DFT results

K3AuTe (Cmcm) was studied in r2SCAN+rVV10, where its unit cell volume equals 774.2 Å³ and its number of formula units Z equals 4.

Within SevenNet-l3i5 (machine-learned potential), Sr2Y4Au4ZnAgIn6 (Imm2) is found to have a unit-cell volume (36 atoms) of 877.9 Å³.

Zr2AuGa (P4/mmm) was studied in r2SCAN meta-GGA, where its unit cell volume (Z = 1) equals 76.03 Å³.

Ba2PSbO6 (Fm-3m) was studied in MACE-MPA-0 (machine-learned potential), where its conventional cell volume (Z = 4) equals 553.6 Å³.

InAl2GaN2Sb2 (Pm) was studied in DFT (PBEsol), where its volume of the conventional unit cell equals 155.6 Å³, its number of atoms in the cell equals 8 and its volume per atom equals 19.45 Å³.

Within SevenNet-0+D3(BJ) (machine-learned potential), Sb2OSSe (C2/m) is found to have a unit-cell volume of 442.3 Å³, a number of formula units Z of 4 and a volume per atom of 22.12 Å³.

Within DFT (PBEsol), CoPtNi (P3m1) is found to have a unit cell volume (Z = 1) of 36.86 Å³.

AlB2N3 (Cmc21) was studied in PET-OMAD-S (machine-learned potential), where its conventional cell volume (Z = 4) equals 172.2 Å³ and its volume per atom equals 7.173 Å³.

Within r2SCAN+rVV10, HfSe2S (P21/m) is found to have a volume of the unit cell of 178.3 Å³, a number of atoms in the cell of 8 and a volume per atom of 22.29 Å³.

Ba2HfPbO6 (P4/mmm) was studied in DFT (PBE), where its unit cell volume equals 157.2 Å³ and its number of formula units Z equals 1.

KIBr2 (R-3m) was studied in PET-OMAD-S+D3(BJ) (machine-learned potential), where its cell volume (hexagonal axes) equals 385.7 Å³ and its number of atoms in the cell equals 12.

Within vdW-DF2, ScAuSe2 (R-3m) is found to have a unit-cell volume (hexagonal axes) of 346.3 Å³ and a number of atoms in the cell of 12.

BaSiSe3 (C2/m) was studied in AM05, where its volume of the conventional unit cell (Z = 4) equals 578.6 Å³ and its volume per atom equals 28.93 Å³.

CsO2Cl (Cmcm) was studied in r2SCAN meta-GGA, where its cell volume V equals 368.1 Å³ and its number of formula units Z equals 4.

Cs3Rb2CuSbP (R3m) was studied in HSE06 hybrid DFT, where its cell volume (hexagonal axes, Z = 3) equals 944.6 Å³.

Within r2SCAN+D4, ZrTe3 (Cmcm) is found to have a unit-cell volume of 457.9 Å³ and a number of atoms in the cell of 16.

Sc5BiTe4 (Immm) was studied in BLYP, where its unit cell volume equals 552.1 Å³ and its number of formula units Z equals 2.

hexagonal zirconium monoxide was studied in r2SCAN+rVV10, where its volume of the unit cell (Z = 3) equals 76.62 Å³.

Within r2SCAN meta-GGA, Ta4RhCu (Cmmm) is found to have a volume of the conventional unit cell (Z = 2) of 197.6 Å³.

half-Heusler TiRhSb (F-43m) was studied in PET-OMat-S (machine-learned potential), where its volume of the conventional unit cell (Z = 4) equals 232.5 Å³.

BaUTe4 (C2/m) was studied in MACE-MPA-0 (machine-learned potential), where its cell volume equals 840.2 Å³ and its number of formula units Z equals 4.

Within TPSS, Hf2FePdP2 (P-4m2) is found to have a unit-cell volume (6 atoms) of 98.94 Å³.

Mg3NiAu2 (P4/mmm) was studied in PET-OMat-S (machine-learned potential), where its conventional cell volume (6 atoms) equals 100.0 Å³.

Within PET-OMAD-S (machine-learned potential), IrBiS (P213) is found to have a volume of the conventional unit cell (12 atoms) of 230.4 Å³ and a volume per atom of 19.20 Å³.

Within DFT (PBE), GaScBN3 (P3m1) is found to have a unit cell volume (6 atoms) of 64.42 Å³.

Within DFT (PBEsol), Li2Ba2ZrS5 (C2/m) is found to have a unit cell volume (Z = 2) of 450.6 Å³ and a volume per atom of 22.53 Å³.

Pt2Mo-type MoNi2 was studied in PET-OMat-S (machine-learned potential), where its unit-cell volume (6 atoms) equals 73.62 Å³ and its volume per atom equals 12.27 Å³.

Within HISS, Ta3TiW2C3 (P3m1) is found to have a volume of the unit cell of 116.7 Å³ and a number of atoms in the cell of 9.

Within DFT (PBEsol), Ti2IrPtSi4 (Pm) is found to have a conventional cell volume (Z = 1) of 113.5 Å³ and a volume per atom of 14.18 Å³.

Within DFT (PBE), RuFe (Pm-3m) is found to have a cell volume (Z = 1) of 25.86 Å³ and a volume per atom of 12.93 Å³.

hcp cadmium was studied in HSE12s, where its volume of the unit cell (2 atoms) equals 44.39 Å³.

Within r2SCAN meta-GGA, Hf2MoSiC4 (P3m1) is found to have a cell volume (8 atoms) of 109.2 Å³ and a volume per atom of 13.65 Å³.